DFT results

B2 HfPt was studied in r2SCAN+rVV10, where its volume of the unit cell equals 36.09 Å³ and its number of formula units Z equals 1.